Rh2ScSr4O9 in P321 was studied in DFT-HSE06, where its calculated energy band gap equals 1.66 eV. A rubidium-for-barium substitution (RbBa) in Ir3Ba2O9 in I23 (1 in 4) was studied in DFT-r2SCAN, where its a equals 9.491 angstrom, its avg. dopant–NN distance (9 neighbors) equals 2.905 angstrom and its volumetric strain based on volume per atom equals 0.404 %. ZrHfCN in R3m was studied in DFT-r2SCAN, where its principal component of the electric field gradient at the hafnium site equals 2.04 ×10²¹ V/m², its EFG asymmetry (Hf) equals 0.00, its modulus of the hafnium nuclear quadrupole coupling e²Qq/h equals 166 MHz, its maximum hafnium nuclear quadrupole resonance (NQR) frequency equals 35.7 MHz, its principal component of the electric field gradient at the zirconium site equals -0.02 ×10²¹ V/m² and its principal component of the electric field gradient at the carbon site equals 0.15 ×10²¹ V/m². Within DFT-PBEsol, a calcium-for-scandium substitution (CaSc) (next to 6 Cl) in NiSc7Cl12 in R-3 (1 in 14) is found to have a ΔE_sub of -1.42 eV. Within DFT-r2SCAN, CuBa2O3 in Immm (at 300 K) is found to have a lattice heat conductivity of 5.6 W/m·K, a κ_lat without phonon-isotope scattering of 5.6 W/m·K, a phonon thermal conductivity for a grain size of 100 nm of 3.7 W/m·K, a phonon thermal diffusivity Dph of 2.6 mm²/s, a CV/V of 2.16 MJ/(m³ K) and a heat-capacity-weighted anharmonic phonon linewidth as a percentage of frequency of 3.1. Within DFT-r2SCAN, Au2BaAs2 in C2/m is found to have a R at λ = 450 nm of 46 %, a R at λ = 550 nm of 48 %, a R at λ = 633 nm of 48 % and a R at λ = 650 nm of 49 %. Within r2SCAN with HSE06 band edges, S vacancy in KNaS in Pnma (remark: further charges may be stable) is found to have a PL band width W(300 K) for electron capture by the +2 state of 0.46 eV. Within r2SCAN+rVV10, ordered Mg0.4Hg0.2Zn0.4Se in C2 is found to have a mean atomic volume of 25.0 Å³ per atom. Within DFT-r2SCAN, Zn4AuCu2Pt in Pmm2 is found to have a CIELAB lightness L* of 88, an a* of 1, a CIELAB b* of 15 and a CIELAB chroma C* of 15. CdC2O2N2H6I2 in P-1 was studied in r2SCAN+rVV10, where its principal component of the electric field gradient at the iodine site equals -22.7 ×10²¹ V/m², its EFG asymmetry (I) equals 0.06, its modulus of the iodine nuclear quadrupole coupling e²Qq/h equals 378 MHz and its maximum iodine nuclear quadrupole resonance (NQR) frequency equals 113 MHz. ordered Hg0.375Zn0.625S0.625Se0.375 in P3m1 (-2.4% biaxial strain in the (0001) plane) was studied in PET-OMAD-S (machine-learned potential), where its mean atomic volume equals 21.8 Å³ per atom. Mn2VTa3 in P4/mmm was studied in DFT-r2SCAN, where its principal component of the electric field gradient at the vanadium site equals 1.94 ×10²¹ V/m², its EFG asymmetry (V) equals 0.00, its modulus of the vanadium nuclear quadrupole coupling e²Qq/h equals 2.44 MHz, its maximum vanadium nuclear quadrupole resonance (NQR) frequency equals 0.523 MHz, its principal component of the electric field gradient at the manganese site equals -1.09 ×10²¹ V/m² and its EFG asymmetry (Mn) equals 0.00. IrCoO4 in Cmmm was studied in r2SCAN+U, where its elastic tensor component C11 equals 414 GPa, its elastic tensor component C12 equals 39.1 GPa, its elastic tensor component C13 equals 104 GPa, its elastic tensor component C22 equals 276 GPa, its elastic tensor component C23 equals 131 GPa and its elastic tensor component C33 equals 431 GPa. Within r2SCAN+rVV10, the (023) surface of ScAl7N8 in Cm is found to have an E_surf of 2.39 J/m². Zn2BaAsSb in P4/nmm was studied in optB88-vdW, where its mean density of states in a window of roughly ±0.2 eV centred on EF equals 0.266 states/eV per atom. Within DFT-r2SCAN, Ga2ZnAg6 in C2/m is found to have a plasma frequency of 6.82 eV, an RMS Fermi velocity of 11.1 ×10⁵ m/s, a ρ·λ of 12.2 ×10⁻¹⁶ Ω m², a lowest free-carrier plasma energy of 6.11 eV, a ħω_p (max) of 7.22 eV and an electrical resistivity times electron mean free path (ρ·λ) for transport along the best axis of 10.8 ×10⁻¹⁶ Ω m². A fluorine-for-tellurium substitution (FTe) in marcasite-type ruthenium ditelluride was studied in r2SCAN with HSE06 band edges, where its PL band width W(300 K) for electron capture by the 0 state equals 0.26 eV. Within DFT-r2SCAN, Bi2GdO4I in P4/mmm (at 600 K) is found to have a heat-carrier mean free path (median) of 7.8 nm, a median vg (heat carriers) of 1.9 km s⁻¹ and a median τ of heat-carrying phonons of 4.7 ps. Within B3LYP, Sn15CrO32 in Fmmm is found to have a formation enthalpy of -1.67 eV atom⁻¹. SiSeS in Ima2 was studied in r2SCAN+rVV10, where its average on-site IFC (Si) equals 289 N/m, its average on-site IFC (Se) equals 155 N/m and its average on-site IFC (S) equals 177 N/m. Within DFT-r2SCAN, CuIrSr2C in P4/mmm is found to have an unscreened Drude plasma energy of 4.26 eV, a minimum unscreened plasma energy over polarizations of 2.13 eV, a ħω of the lowest plasmon of 8.47 eV, a negative of the ratio of the real to the imaginary part of the permittivity at 633 nm of 0.05, a solar absorptance αs (opaque) of 49 % and a T_vis of a 10 nm film of 37 %. Within DFT-HSE06, S on N's site in Hf2ON2 in P1 (site 1a at 0.98 0.2 0.92) is found to have a transition level ε(+/0) measured from the VBM of 3.15 eV and a transition level ε(+/0) measured down from the CBM of 0.01 eV. K3Be2F8 in R-3m was studied in DFT-r2SCAN, where its TC equals 35 K, its T_ord (mean field) equals 94 K, its Curie–Weiss temperature equals 93 K and its magnon energy bandwidth equals 648 meV. Holes in AgCd2GaSe4 in I-42m was studied in HSE06 + spin-orbit coupling, where its Seebeck coefficient S at T = 300 K and doping concentration 1e+18 cm⁻³ equals 467 uV/K, its Seebeck coefficient S at T = 300 K and doping concentration 1e+19 cm⁻³ equals 278 uV/K, its Seebeck coefficient S at T = 300 K and doping concentration 1e+20 cm⁻³ equals 133 uV/K and its Seebeck coefficient S at T = 300 K and doping concentration 1e+21 cm⁻³ equals 52 uV/K.